Calculated properties

GW (G0W0 from r2SCAN) run on Cu3N (space group Pm-3m) finished: theoretical bandgap energy = 0.21 eV [observed: band gap 1.75 eV]